{"formula": "AuBa2Cu2", "sg": "#166", "xc": "r2SCAN+SOC", "unit cell volume (hexagonal axes) [Å³]": 492.2, "number of formula units Z": 3}
{"formula": "chalcopyrite zinc tin arsenide", "sg": "#122", "xc": "HSE06 hybrid DFT", "unit cell volume (Z = 4) [Å³]": 408.0, "volume per atom [Å³]": 25.50}
{"formula": "N6Ta5V", "sg": "#174", "xc": "MACE-MPA-0 (machine-learned potential)", "conventional cell volume [Å³]": 130.4, "number of atoms in the cell": 12}
{"formula": "C3Fe2Sc2", "sg": "#12", "xc": "r2SCAN meta-GGA", "volume of the conventional unit cell [Å³]": 160.7, "number of formula units Z": 2}
{"formula": "diamond cubic Si", "sg": "Fd-3m", "xc": "DFT-LDA", "cell volume [Å³]": 158.6, "number of atoms in the cell": 8}
{"formula": "AsLu2Te", "sg": "#166", "xc": "HSE06 hybrid DFT", "cell volume (hexagonal axes, 12 atoms) [Å³]": 303.2}
{"formula": "Al3Ge4Sr2", "sg": "#64", "xc": "r2SCAN meta-GGA", "cell volume (Z = 4) [Å³]": 764.3}
{"formula": "Au2GeO4Sr", "sg": "#23", "xc": "HSE06 hybrid DFT", "unit-cell volume [Å³]": 271.7, "number of formula units Z": 2}
{"formula": "As2CaCu2", "sg": "#139", "xc": "r2SCAN+rVV10", "unit cell volume (10 atoms) [Å³]": 175.9}
{"formula": "V4Fe5Ga", "sg": "P4/mmm", "xc": "r2SCAN meta-GGA", "remark": "doubtful", "cell volume [Å³]": 126.0, "number of formula units Z": 1}
{"formula": "CrN33O15TiZr30", "sg": "#1", "xc": "r2SCAN meta-GGA", "unit cell volume (Z = 1) [Å³]": 1032}
{"formula": "LaNi2SbN", "sg": "Cmcm", "xc": "r2SCAN meta-GGA", "unit cell volume (Z = 4) [Å³]": 325.9, "volume per atom [Å³]": 16.29}
{"formula": "IrLa2", "sg": "#164", "xc": "rev-vdW-DF2", "volume of the conventional unit cell (3 atoms) [Å³]": 101.4}
{"formula": "YAlSi", "sg": "Cmcm", "xc": "r2SCAN meta-GGA", "unit cell volume [Å³]": 235.1, "number of formula units Z": 4}
{"formula": "SiV", "sg": "#62", "xc": "r2SCAN meta-GGA", "unit-cell volume [Å³]": 103.7, "number of atoms in the cell": 8, "volume per atom [Å³]": 12.96}
{"formula": "PtS2Se4Ti2", "sg": "#156", "xc": "r2SCAN+rVV10", "cell volume [Å³]": 190.4, "number of formula units Z": 1}